Crystal, Symmetry, System, Functional, Seebeck coefficient at 300 K and a carrier concentration of 1e+18 cm⁻³ [uV/K], Seebeck coefficient at 300 K and a carrier concentration of 1e+19 cm⁻³ [uV/K], Seebeck coefficient at 300 K and a carrier concentration of 1e+20 cm⁻³ [uV/K], Seebeck coefficient at 300 K and a carrier concentration of 1e+21 cm⁻³ [uV/K]
tetragonal BaHf2O7Sr2, I4/mmm, p-type carriers, HSE06 with spin–orbit coupling, 614, 416, 223, 93
rhombohedral C3In2N6, R-3c, electrons as charge carriers, r2SCAN with spin–orbit coupling, -485, -289, -118, -30